- Ti2RbBr9 [P2/c], Al-for-Ti substitution (AlTi): r²SCAN+rVV10 with HSE06 band edges (remark: further charges may be stable) FWHM at room temperature of the luminescence from electron capture by a centre of charge 0 0.47 eV
- iridarsenite (IrAs2), (100) facet, As-terminated, with Ir beneath, from the bulk band edges: HSE06 surface EA 4.1 eV
- PbSr5Te6 [C2/m]: r²SCAN+rVV10 distance to the convex hull 10 meV per atom, E_coh 4.09 eV atom⁻¹, volumetric mass density 5.33 g/cm3, E_form (SOC) -1.747 eV atom⁻¹
- amorphous Zr49Hf28Ta23 oxide: r²SCAN+rVV10 (remark: a learned potential made the glass) Cahill–Pohl κ_min at room temperature 0.98 W m⁻¹ K⁻¹, glass-limit thermal conductivity from Cahill's formula for T ≫ Θ_D 1.1 W m⁻¹ K⁻¹, speed of sound (longitudinal) 5.16 km s⁻¹, transverse sound velocity 2.70 km s⁻¹
- C10H7Br3N2O [P-1]: r²SCAN+rVV10 elastic stiffness constant C44 6.7 GPa, elastic stiffness constant C55 8.0 GPa, elastic stiffness constant C66 3.7 GPa, elastic stiffness constant C14 1.7 GPa, elastic stiffness constant C15 2.3 GPa, elastic stiffness constant C16 0.5 GPa
- Ga2ZnAgCa [I-4m2]: r²SCAN shortest Ga–Ga distance 2.48 angstrom, NN Ag–Ga separation 2.58 angstrom, NN Zn–Ga separation 2.58 angstrom, NN Ca–Ga separation 3.27 angstrom
- YBa2B18 [P4/mmm]: r²SCAN V_zz(Ba) 0.11 ×10²¹ V/m², electric field gradient asymmetry η at the barium nucleus 0.00, size of the Ba NMR quadrupolar coupling C_Q 0.601 MHz, highest Ba NQR frequency 0.300 MHz, V_zz(Y) -0.40 ×10²¹ V/m², electric field gradient asymmetry η at the yttrium nucleus 0.00
- MoCeCa2O6 [P2_1/c]: HSE06 computed direct band gap 1.49 eV
- ZrHf4Sc3N8 [R-3m]: r²SCAN light transmittance τ_v of a 10 nm layer 84 %, energy width ΔE of the hyperbolic window 0.00 eV, average interband contribution to Im(ε) in the 800–2500 nm range 6.8
- Al3Hf5N(10-11) surface [P6_3/mcm], terminated by half a layer of HfAl, with HfAl and Hf beneath: r²SCAN mean of the two principal surface stresses (tension positive) 1.4 N/m
- C14H15NO7 [P21]: r²SCAN+rVV10 Bader volume averaged over C sites 7.8 Å^3, Bader volume averaged over H sites 5.3 Å^3, Bader volume averaged over O sites 14.9 Å^3, Bader volume averaged over N sites 14.8 Å^3
- 2H-AlCuO2 [P6_3/mmc], Cr-for-Cu substitution (CrCu): HSE06 transition level ε(0/+1) measured from the VBM 1.24 eV, transition level ε(0/+1) measured down from the CBM 2.25 eV, transition level ε(-1/0) measured from the VBM 3.23 eV, transition level ε(-1/0) measured down from the CBM 0.26 eV
- Ni5Pt2Zn2 [P-1]: r²SCAN intraband plasma frequency 4.53 eV, Fermi velocity v_F (rms) 3.53 ×10⁵ m/s, ρ_0λ product 11.6 ×10⁻¹⁶ Ω m², lowest plasma frequency ω_p 4.14 eV, Drude plasma energy (maximum over directions) 5.01 eV, ρλ product along the best axis 10.0 ×10⁻¹⁶ Ω m²
- Cd4MgS5 [I-4], vacancy on the S sublattice (VS), site 2c at 0 0.5 0.25: r²SCAN+rVV10 with HSE06 band edges 0–0 transition energy for hole capture starting from charge state +1 1.71 eV, ⟨ħω⟩ (h⁺ capture, initial q = +1) 13 meV, classical barrier for nonradiative hole capture in charge state +1 0.09 eV
- quadruple perovskite Sn4Cu3SrO12: r²SCAN constant-volume specific heat (Cv, 298 K) 0.408 J g⁻¹ K⁻¹
- MgBaH4 [Cmcm]: r²SCAN shifted to the HSE06 gap direct absorption onset at α = 1 μm⁻¹ 3.64 eV, computed blueshift of the absorption onset from the bandgap 0.36 eV, direct absorption onset at α = 10 μm⁻¹ 4.83 eV, absorption coefficient at 589 nm from direct transitions 0.00 per μm, ideal solar cell efficiency η (thickness L = 0.5 μm, direct absorption) 0.5 %
- Co2ZrEr [Fm-3m], +3% biaxial strain in the (110) plane: HSE06 magnetic moment 1.1 μB/atom
- LuNaS2 [R-3m], Zr-for-Lu substitution (ZrLu): HSE06 (remark: further charges may be stable) transition level ε(0/+1) measured from the VBM 2.50 eV, transition level ε(0/+1) measured down from the CBM 0.78 eV, transition level ε(-1/0) measured from the VBM 3.17 eV, transition level ε(-1/0) measured down from the CBM 0.11 eV
- InAsS4 [I-4], Si-for-As substitution (SiAs), in the growth that favours it most: r²SCAN+rVV10 with HSE06 band edges formation energy in the +1 charge state with the Fermi level at the valence band maximum 0.23 eV, formation energy in the 0 charge state with the Fermi level at the valence band maximum 0.62 eV, formation energy in the -1 charge state with the Fermi level at the valence band maximum 1.51 eV
- Rh2TaIn [P4/mmm]: r²SCAN L* value 79, a* value 0.00, b* 6, CIELAB chroma C* 6
- PtPd2 [P-3m1], +1% biaxial strain in the (0001) plane: HSE06 density of states within about 0.2 eV of the Fermi energy 1.246 states/eV per atom, mean Fermi speed 3.943 10⁵ m/s, strain energy per atom 1.864 meV per atom, average in-plane stress (σ_xx + σ_yy)/2 (tensile > 0) 2.420 GPa
- Mg2Rh3Ir3B4 [Pm]: r²SCAN imaginary part of the interband dielectric function at 3 eV 10, imaginary part of the interband dielectric function at 5 eV 8.3
- PtTi3N [R-3c]: r²SCAN+rVV10 volumetric mass density 8.66 g/cm3, E_compound − E_competing phases -45 meV per atom, E_coh 6.52 eV atom⁻¹, DOS(E_F) 0.52 per eV per atom
- AuAg5 [P-62m]: r²SCAN N(E_F) 0.27 per eV per atom